First-principles data

According to r²SCAN, triclinic Ba4Lu2O4(O2)3 (P-1) has a formation energy of -2.69 eV/atom.